DFT results

## CBrAs in R3m, no. 160
rVV10 results
cell volume V (hexagonal axes): 256.1 Å³
number of atoms in the cell: 9